A15 V3Sn [Pm-3n], Ge substituting for Sn, 1 in 8 by HSE12s → D(E) averaged from about 0.4 eV below to about 0.4 eV above EF 0.839 states/eV per atom
Hf₃InZr₃ [P6₃/m, No. 176] by DFT-HSE06 → D(E) averaged from about 0.4 eV below to about 0.4 eV above EF 0.704 states/eV per atom
CuGa₂Rh₄Zn [P4/mmm, No. 123] by r2SCAN+D3(BJ)-ATM → D(E) averaged from about 0.4 eV below to about 0.4 eV above EF 0.584 states/eV per atom
PdV₇ [I4/mmm, No. 139], Au_Pd, sublattice concentration 1/4 by DFT-r2SCAN → D(E) averaged from about 0.4 eV below to about 0.4 eV above EF 1.002 states/eV per atom
Al₆Co₃RhRu₂ [Pm, No. 6], neutral Al_Ru (site 1 of 2), 36 atoms per supercell by DFT-r2SCAN → D(E) averaged from about 0.4 eV below to about 0.4 eV above EF 0.291 states/eV per atom
Ge₄HfV₆Zr [Amm2, No. 38] by DFT-HSE06 (remark: doubtful: the average over energy may be far from the value at the Fermi level itself, and can even change the other way) → D(E) averaged from about 0.4 eV below to about 0.4 eV above EF 0.298 states/eV per atom
La2Pd4Sb2AsP [P-4m2], 1 + 1 superlattice by OFR2 → D(E) averaged from about 0.4 eV below to about 0.4 eV above EF 0.387 states/eV per atom
CdSiAs2 [Cm] by DFT-HSE06 → D(E) averaged from about 0.4 eV below to about 0.4 eV above EF 0.173 states/eV per atom
Nb₄NiP [P4/mcc, No. 124] by DFT (LDA) → D(E) averaged from about 0.4 eV below to about 0.4 eV above EF 0.866 states/eV per atom
C₂GeSnTi₄ [P6̄m2, No. 187] by optB86b-vdW → D(E) averaged from about 0.4 eV below to about 0.4 eV above EF 0.457 states/eV per atom
S₂Se₅TeTi₄ [P3m1, No. 156] by DFT (LDA) → D(E) averaged from about 0.4 eV below to about 0.4 eV above EF 0.413 states/eV per atom
Al₂CNTa₄ [P3̄1m, No. 162] by DFT-r2SCAN → D(E) averaged from about 0.4 eV below to about 0.4 eV above EF 0.334 states/eV per atom, energy per atom referenced to the P3̄m1 atomic arrangement 6.367 meV per atom
Cu₂SnTe₃ [Cm, No. 8], Cd_Cu, sublattice concentration 1/10 by DFT-PBEsol → D(E) averaged from about 0.4 eV below to about 0.4 eV above EF 0.333 states/eV per atom
GaNbZr [P4/nmm, No. 129], neutral Ga_Zr, 24 atoms per supercell by DFT-HSE06 → D(E) averaged from about 0.4 eV below to about 0.4 eV above EF 0.561 states/eV per atom
Co₂Ge₄La₃ [C2/m, No. 12], As_Ge (3-fold site), sublattice concentration 1/12 by DFT-HSE06 → D(E) averaged from about 0.4 eV below to about 0.4 eV above EF 0.368 states/eV per atom
L12 Au₃Cu, Cd_Au, sublattice concentration 1/24 by DFT-PBEsol → D(E) averaged from about 0.4 eV below to about 0.4 eV above EF 0.304 states/eV per atom
silicon carbide [Cm, No. 8], B_C (site 3 of 7), x_B = 7.14% by HSEsol → D(E) averaged from about 0.4 eV below to about 0.4 eV above EF 0.025 states/eV per atom
Al₃Ru₆TaTi₂ [P3̄m1, No. 164], neutral V_Al (site 2 of 2), 36 atoms per supercell by DFT-r2SCAN → D(E) averaged from about 0.4 eV below to about 0.4 eV above EF 0.708 states/eV per atom
CdMgSeTe [P4/mmm, No. 123], (1+1) SL by TM → D(E) averaged from about 0.4 eV below to about 0.4 eV above EF 0.193 states/eV per atom
Ag₂Au₈NbTa [P4/mmm, No. 123], +1.5% uniaxial strain parallel to [001] by SCAN → D(E) averaged from about 0.4 eV below to about 0.4 eV above EF 0.429 states/eV per atom
Mn₂Pb [P6₃/mmc, No. 194] by DFT-r2SCAN → D(E) averaged from about 0.4 eV below to about 0.4 eV above EF 0.738 states/eV per atom, electron spin polarization in an energy window around EF -60.50 %, largest local spin magnetic moment μ_spin 4.034 μB
Al₆Cu₅Ni [Cmmm, No. 65], neutral V_Al (next to 6 Al, 6 Cu and 2 Ni), 36 atoms per supercell by optB86b-vdW → D(E) averaged from about 0.4 eV below to about 0.4 eV above EF 0.243 states/eV per atom
Al₈Hf₃Nb [Cm, No. 8], Zn_Al (site 2 of 4), sublattice concentration 1/24 by DFT-PBEsol → D(E) averaged from about 0.4 eV below to about 0.4 eV above EF 0.386 states/eV per atom
HfZr3Co4Pt4In4 [P-43m] by DFT (LDA) → D(E) averaged from about 0.4 eV below to about 0.4 eV above EF 0.809 states/eV per atom, electron spin polarization in an energy window around EF -16.48 %, largest local spin magnetic moment μ_spin 0.762 μB
AlCa₂Rh₃Si₄ [P4̄m2, No. 115], neutral Caᵢ, 30 atoms per supercell by DFT-r2SCAN → D(E) averaged from about 0.4 eV below to about 0.4 eV above EF 0.410 states/eV per atom
MgCd2Sn2Se5 [R3m], R3m order with 30% unlike pairs by DFT-PBEsol → D(E) averaged from about 0.4 eV below to about 0.4 eV above EF 0.083 states/eV per atom, total energy with respect to the R3m configuration with 20% unlike-atom pairs 0.436 meV per atom
GaMn₂Zn₅ [Pbam, No. 55], Hg_Ga, sublattice concentration 1/4 by DFT-r2SCAN → D(E) averaged from about 0.4 eV below to about 0.4 eV above EF 0.399 states/eV per atom, electron spin polarization in an energy window around EF -36.89 %, total magnetization of the cell 25.78 μB, largest local spin magnetic moment μ_spin 3.654 μB
TaV5C6 [C2/m] by DFT-r2SCAN → D(E) averaged from about 0.4 eV below to about 0.4 eV above EF 0.534 states/eV per atom
WRuIr2O8 [Cmm2], neutral H interstitial, 24-atom cell by rSCAN → D(E) averaged from about 0.4 eV below to about 0.4 eV above EF 0.406 states/eV per atom
Sr3Nb2O7 [I4/mmm], neutral Nb vacancy, 24-atom cell by DFT (LDA) → D(E) averaged from about 0.4 eV below to about 0.4 eV above EF 0.423 states/eV per atom
AsB₅N₄ [Imm2, No. 44] by HISS → D(E) averaged from about 0.4 eV below to about 0.4 eV above EF 0.001 states/eV per atom
Zr4Ru [I4/m], neutral Zr vacancy, 25-atom cell by N12 → D(E) averaged from about 0.4 eV below to about 0.4 eV above EF 1.113 states/eV per atom